Simulation summary

DFT (PBEsol) gives RuRh in Cmmm a volume of the unit cell (4 atoms) of 55.30 Å³.
revPBE+D3(BJ) gives rock-salt rubidium bromide a volume of the unit cell (Z = 4) of 339.5 Å³.
DFT (PBEsol) predicts that CoNiCu<sub>8</sub> in P2/m has a volume of the unit cell of 111.0 Å³, a number of atoms in the cell of 10 and a volume per atom of 11.10 Å³.
r²SCAN+D3(BJ) gives O3-cobalt(IV) oxide a volume of the unit cell (hexagonal axes, Z = 3) of 88.02 Å³ and a volume per atom of 9.780 Å³.
rVV10 predicts that C<sub>4</sub>OS<sub>5</sub> in Pc has a volume of the unit cell of 358.2 Å³ and a number of atoms in the cell of 20.
MS-PBEl gives In<sub>3</sub>Al<sub>3</sub>PAs<sub>5</sub> in P3m1 a volume of the unit cell of 306.8 Å³, a number of atoms in the cell of 12 and a volume per atom of 25.56 Å³.
r2SCAN meta-GGA gives RhCuAl<sub>3</sub> in P-3m1 a volume of the unit cell of 151.6 Å³, a number of formula units Z of 2 and a volume per atom of 15.16 Å³.
DFT (PBEsol) predicts that HgCl<sub>3</sub> in C2 (remark: doubtful) has a volume of the unit cell of 502.7 Å³ and a number of atoms in the cell of 16.